formula & symmetry & case & theory & remark & result \\
\hline
Ag4HgGe2S7 & Cc & Ge vacancy, site 4a at 0.35 0.33 0.78 & r2SCAN with HSE06 band edges & further charges may be stable & transition level above valence band (+2/+1) 0.49 eV; transition level below conduction band (+2/+1) 1.14 eV; transition level above valence band (+1/0) 0.99 eV; transition level below conduction band (+1/0) 0.64 eV; transition level above valence band (0/-2) 1.03 eV; transition level below conduction band (0/-2) 0.59 eV \\
Ba2As2Se5 & Cc, #9 & - & r2SCAN+rVV10 & - & states at the Fermi level per eV per atom of its element (Ba 5d) 0.028; states at the Fermi level per eV per atom of its element (As 4s) 0.020; states at the Fermi level per eV per atom of its element (As 4p) 0.58; states at the Fermi level per eV per atom of its element (Se 4p) 0.14 \\
GeO2 & Pna21, #33 & - & r2SCAN & - & distance to the next valence band 0.00 eV \\
CsRb2AgF4 & Cmcm & - & r2SCAN & - & electron mass (along b) 0.55 m_e; electron mass (along a) 0.61 m_e; electron mass (along c) 0.72 m_e \\
FeInCrF6 & C2, #5 & - & r2SCAN+U & - & electrons per atom (filled shells, Fe 3d) 6.1; band centre from the valence band top (filled shells, Fe 3d) -3.31 eV; electrons per atom (filled shells, In 5s) 1.9; band centre from the valence band top (filled shells, In 5s) -1.56 eV; electrons per atom (filled shells, In 5p) 0.3; band centre from the valence band top (filled shells, In 5p) -5.22 eV \\
4H-SiC & - & nearest-neighbor B_Si–F_C pair & r2SCAN & - & lowest energy found relative to the nearest pair (charge +2, 3.61 Å apart) 1.83 eV \\
V8N & P42/mnm & - & r2SCAN & - & wavelength (dip in reflectance) 540 nm; reflectance (dip in reflectance) 53 % \\
CuCrHfS4 & Cm, #8 & - & r2SCAN & - & rms displacement at 298 K (Hf, a) 0.102 Å; rms displacement at 298 K (Hf, b) 0.076 Å; rms displacement at 298 K (Hf, c) 0.090 Å; rms displacement at 298 K (S, a) 0.086 Å; rms displacement at 298 K (S, b) 0.081 Å; rms displacement at 298 K (S, c) 0.086 Å \\
Pd2InAl & Fm-3m & - & SevenNet-0 (machine-learned potential) & - & volume 16.5 Å³/atom \\
MgZnSiO4 & Imma, #74 & - & r2SCAN+U, scaled to measurement & - & energy of Mn²⁺'s emission from r2SCAN+U 1.67 eV \\
Zn2Cd3S3Te2 & R3m & - & PET-OMAD-S (machine-learned potential) & - & lowest optical phonon at the zone centre (negative if imaginary) 26.53 cm⁻¹ \\
Sr2NiSi & Amm2, #38 & - & r2SCAN & - & net moment 0.00 μB/atom \\
C14H10F2N2 & P21/c, #14 & - & r2SCAN+rVV10 & - & shear modulus 5.7 GPa; Young's modulus 14.9 GPa; Poisson ratio 0.31; density 1.52 g/cm³; hydrostatic bulk modulus 12.1 GPa; universal anisotropy index 5.1 \\
Hf2Ni6Ge & P-3m1, #164 & - & r2SCAN & - & mean Bader basin volume (Hf) 13.1 Å³; mean Bader basin volume (Ni) 12.9 Å³; mean Bader basin volume (Ge) 14.1 Å³ \\
Rh7PtGa4 & P-1, #2 & - & r2SCAN & - & states at Fermi level with spin-orbit coupling 0.70 per eV per atom \\
h-BN & P63/mmc & interstitial Zn, in the growth that favours it most & r2SCAN+rVV10 with HSE06 band edges & - & formation energy with Fermi level in mid gap 4.63 eV \\